Simulation summary

According to PBEsol, CrSnO3 (space group R3, #146) (remark: not the ground state) has a conventional cell volume (hexagonal axes, Z = 6) of 330.4 Å³.
At the rVV10 level, TiZrVTe6 (space group Cm) shows a volume of the conventional unit cell of 517.7 Å³ and a number of formula units Z of 2.
According to r2SCAN+rVV10, Nb3MoSe8 (space group Pm) has a unit cell volume of 262.4 Å³, a number of atoms in the cell of 12 and a volume per atom of 21.87 Å³.
According to PET-MAD-S 1.6+D3(BJ) (machine-learned potential), CsH2P (space group Cm, #8) has a volume of the conventional unit cell (8 atoms) of 173.7 Å³.
At the PBEsol level, Pb3SnNb2O9 (space group P4/mmm, #123) shows a cell volume (15 atoms) of 199.8 Å³.
According to EAM (force field), NiCu5 (space group Cmmm, #65) has a unit cell volume (Z = 2) of 140.2 Å³.
According to PBE, DyMg8 (space group P-3m1, #164) has a conventional cell volume (Z = 1) of 216.3 Å³.
At the r2SCAN+U level, Ba2LaTi3O9 (space group Cmmm) shows a unit cell volume (30 atoms) of 378.0 Å³.
At the r2SCAN+rVV10 level, Ba3InSb3 (space group Cmce, #64) shows a unit cell volume of 2246 Å³ and a number of formula units Z of 8.
At the PBEsol level, Ag3NiAl4 (space group R3, #146) shows a cell volume (hexagonal axes, Z = 3) of 363.2 Å³.
At the HSE06 level, VTaO4 (space group P2/c, #13) shows a volume of the conventional unit cell of 130.5 Å³, a number of atoms in the cell of 12 and a volume per atom of 10.88 Å³.
At the OFR2 level, CdLa3O (space group Pm-3m) shows a unit cell volume (5 atoms) of 127.1 Å³ and a volume per atom of 25.42 Å³.
At the r2SCAN level, Pd2IrSbTe2 (space group Pnma) shows a unit cell volume (Z = 4) of 506.6 Å³ and a volume per atom of 21.11 Å³.
According to r2SCAN, Fe5Al3 (space group Im-3m) has a conventional cell volume (16 atoms) of 199.7 Å³.
At the LDA level, AlB2-type YB2 (space group P6/mmm) shows a unit cell volume of 34.58 Å³ and a number of formula units Z of 1.
At the r2SCAN level, Cr3GeN (space group P-421m) shows a unit cell volume of 125.7 Å³ and a number of atoms in the cell of 10.
At the PBEsol level, hexagonal diamond (C) shows a cell volume V of 22.55 Å³ and a number of atoms in the cell of 4.
According to PET-OMat-S (machine-learned potential), TaRhPb (space group F-43m, #216) has a cell volume V (12 atoms) of 248.3 Å³.
According to MS2, Ta2WRh (space group Fm-3m, #225) has a cell volume V of 256.3 Å³, a number of formula units Z of 4 and a volume per atom of 16.02 Å³.
At the PBEsol+D3(BJ) level, CuAl3Ga2O8 (space group Imm2, #44) shows a unit-cell volume (28 atoms) of 267.0 Å³ and a volume per atom of 9.536 Å³.
According to r2SCAN, Ba2Ca2Fe4O9 (space group I4/mmm, #139) has a cell volume V of 450.2 Å³, a number of atoms in the cell of 34 and a volume per atom of 13.24 Å³.
According to PET-OMat-S (machine-learned potential), Ti2Al3Pt3 (space group R-3m, #166) has a cell volume V (hexagonal axes, 48 atoms) of 742.9 Å³ and a volume per atom of 15.48 Å³.
According to PET-OMat-S (machine-learned potential), MgYSn2 (space group P4/mmm, #123) has a unit cell volume (Z = 1) of 99.60 Å³.
At the r2SCAN level, V5C2 (space group C2/m, #12) shows a cell volume of 316.4 Å³ and a number of atoms in the cell of 28.